DFT results

- Ba₂Pt₇O₁₈ (P-1): r2SCAN 5p-projected electron count per Ba site in the occupied bands 5.9, Ba 5p-band center vs. VBM (occupied states) -10.80 eV, 5d-projected electron count per Pt site in the occupied bands 7.5, Pt 5d-band center vs. VBM (occupied states) -4.41 eV, 2p-projected electron count per O site in the occupied bands 4.9, O 2p-band center vs. VBM (occupied states) -3.85 eV
- CsWBr6 (R3m): r2SCAN+U+rVV10 5p-projected electron count per Cs site in the occupied bands 6.0, Cs 5p-band center vs. VBM (occupied states) -6.84 eV, 5d-projected electron count per W site in the occupied bands 4.3, 4p-projected electron count per Br site in the occupied bands 5.3, Br 4p-band center vs. VBM (occupied states) -1.88 eV
- RbAcSnS₃ (P2₁/m): r2SCAN+rVV10 4p-projected electron count per Rb site in the occupied bands 6.0, Rb 4p-band center vs. VBM (occupied states) -10.88 eV, 6d-projected electron count per Ac site in the occupied bands 1.7, 5f-projected electron count per Ac site in the occupied bands 0.5, Ac 5f-band center vs. VBM (occupied states) -2.47 eV, 5s-projected electron count per Sn site in the occupied bands 1.6
- FrHPo (Amm2): r2SCAN+rVV10 1s-projected electron count per H site in the occupied bands 1.0, barycentre of the filled part of the H 1s band referenced to the Fermi energy -7.61 eV, 6p-projected electron count per Po site in the occupied bands 4.7, barycentre of the filled part of the Po 6p band referenced to the Fermi energy -1.26 eV
- Hf₂ON₂ (P1): r2SCAN 5d-projected electron count per Hf site in the occupied bands 1.9, Hf 5d-band center vs. VBM (occupied states) -3.22 eV, 2p-projected electron count per O site in the occupied bands 5.0, O 2p-band center vs. VBM (occupied states) -3.82 eV, 2p-projected electron count per N site in the occupied bands 4.2, N 2p-band center vs. VBM (occupied states) -2.04 eV
- Ca4La2Bi3O2 (I4/mmm): r2SCAN+rVV10 5d-projected electron count per La site in the occupied bands 1.9, barycentre of the filled part of the La 5d band referenced to the Fermi energy -2.99 eV, 4f-projected electron count per La site in the occupied bands 0.2, barycentre of the filled part of the La 4f band referenced to the Fermi energy -2.81 eV, 6s-projected electron count per Bi site in the occupied bands 1.7, barycentre of the filled part of the Bi 6s band referenced to the Fermi energy -11.29 eV
- La₂Au₄Ge₃Bi (P-4m2): r2SCAN 4s-projected electron count per Ge site in the occupied bands 1.6, barycentre of the filled part of the Ge 4s band referenced to the Fermi energy -8.63 eV, 4p-projected electron count per Ge site in the occupied bands 3.0, barycentre of the filled part of the Ge 4p band referenced to the Fermi energy -3.34 eV, 6s-projected electron count per Bi site in the occupied bands 1.8, barycentre of the filled part of the Bi 6s band referenced to the Fermi energy -11.17 eV
- BiSb₃O₉ (P2₁/m): r2SCAN 6s-projected electron count per Bi site in the occupied bands 1.9, Bi 6s-band center vs. VBM (occupied states) -8.18 eV, 6p-projected electron count per Bi site in the occupied bands 1.2, Bi 6p-band center vs. VBM (occupied states) -4.12 eV, 5s-projected electron count per Sb site in the occupied bands 0.7, Sb 5s-band center vs. VBM (occupied states) -8.56 eV